With GGA-PBE, we obtain for Li2PbO2 (P-3m1) a minimum directional electron effective mass of 0.579 m₀, an effective electron mass m_n* in the direction of largest mass of 0.753 m₀, an electron effective mass for density of states calculations of 1.555 m₀, an energy of the next band above the CBM at the same k-point, relative to the CBM of 4.03 eV, a minimum eigenvalue of the hole effective-mass tensor of 0.615 m₀ and a highest hole effective mass in any crystal direction of 3.833 m₀.